Computed values

SevenNet-0 (machine-learned potential) predicts that a neutral O monovacancy (next to 2 Ti) in CaTi2IrO8 [Cmmm] (relative to the pure elements, supercell of 24 atoms) has an E_f of 0.35 eV.
HSE06 predicts that HfV3O9 [Cc] has a calculated energy gap of 2.12 eV.